DFT results

Formula & Symmetry & System & Method & Result & experiment \\
\hline
V2Mo2C3 & C2/m & - & DFT-r2SCAN & shear modulus 166 GPa; Young's modulus 409 GPa; Poisson ratio 0.23; density 7.40 g/cm³; hydrostatic bulk modulus 250 GPa; universal anisotropy index 0.19 & - \\
LaNiCuSi2 & P4/nmm & - & DFT-r2SCAN & shear modulus 73.5 GPa; Young's modulus 184 GPa; Poisson ratio 0.25; density 6.39 g/cm³; hydrostatic bulk modulus 123 GPa; universal anisotropy index 0.39 & - \\
YAl$_2$N$_3$ & Cmc2$_1$, #36 & - & DFT-r2SCAN & shear modulus 82.3 GPa; Young's modulus 214 GPa; Poisson ratio 0.30; density 4.12 g/cm³; hydrostatic bulk modulus 176 GPa; universal anisotropy index 0.17 & - \\
Mn2Pd3Cu2 & C2/m & - & DFT-r2SCAN & shear modulus 52.4 GPa; Young's modulus 141 GPa; Poisson ratio 0.34; density 9.48 g/cm³; hydrostatic bulk modulus 148 GPa; universal anisotropy index 1.4 & - \\
Co$_4$Au$_5$ & I4/mmm, #139 & - & DFT-r2SCAN & shear modulus 40 GPa; Young's modulus 110 GPa & - \\
Sc$_2$HfRh$_9$ & P4/mmm, #123 & - & DFT-r2SCAN & shear modulus 102 GPa; Young's modulus 264 GPa; Poisson ratio 0.30; density 11.1 g/cm³; hydrostatic bulk modulus 215 GPa; universal anisotropy index 0.71 & - \\
Ca2NiO3Cl & P4/nmm & - & r2SCAN+U+rVV10 & shear modulus 48 GPa; Young's modulus 118 GPa & - \\
SiO$_2$ & I$\bar{4}$3m, #217 & - & DFT-r2SCAN & shear modulus 24.1 GPa; Young's modulus 51.3 GPa; Poisson ratio 0.06; density 1.77 g/cm³; hydrostatic bulk modulus 19.6 GPa; universal anisotropy index 0.25 & SiO2 (amorphous): Young's modulus = 69 GPa (298 K), Poisson's ratio = 0.17 (glass); SiO2 (amorphous, fused quartz): shear modulus = 31 GPa (293 K); SiO2 (amorphous, fused silica): bulk modulus = 37 GPa (298 K, adiabatic); SiO2 (moganite, C2/c): density = 2.52 g/cm³ \\
Ba$_8$Ca$_3$ & C2/m, #12 & - & DFT-r2SCAN & shear modulus 5.8 GPa; Young's modulus 14.4 GPa; Poisson ratio 0.25; density 3.10 g/cm³; hydrostatic bulk modulus 9.4 GPa; universal anisotropy index 2.9 & - \\
CaCuAl$_4$As$_2$ & R$\bar{3}$m, #166 & - & DFT-r2SCAN & shear modulus 31 GPa; Young's modulus 81 GPa & - \\
Rb3MgH5 & I4/mcm & - & DFT-r2SCAN & shear modulus 10.2 GPa; Young's modulus 24.7 GPa; Poisson ratio 0.21; density 2.48 g/cm³; hydrostatic bulk modulus 14.0 GPa; universal anisotropy index 0.16 & - \\
PdSbAs & P2$_1$3, #198 & - & DFT-r2SCAN & shear modulus 47 GPa; Young's modulus 123 GPa & - \\
FeB-type ZrGe & - & - & DFT-r2SCAN & shear modulus 76 GPa; Young's modulus 191 GPa & - \\
CaLu$_2$Rh$_2$GeSi$_2$ & Cmcm, #63 & - & DFT-r2SCAN & shear modulus 62 GPa; Young's modulus 154 GPa & - \\
Sr2AgSn3 & Cm & - & DFT-r2SCAN & shear modulus 13.4 GPa; Young's modulus 36.4 GPa; Poisson ratio 0.36; density 6.10 g/cm³; hydrostatic bulk modulus 43.4 GPa; universal anisotropy index 4.2 & - \\
La$_2$PdGa & P2$_1$/m, #11 & non-spin-polarized & DFT-r2SCAN & shear modulus 17.6 GPa; Young's modulus 48.1 GPa & - \\